| compound | space group | theory | remark | magnetic moment per formula unit [μB] |
|---|---|---|---|---|
| orthorhombic Co-Ni-Al compound Co$_2$NiAl$_3$ | Cmmm | vdW-DF2 | another spin order may be lower | 0.94 |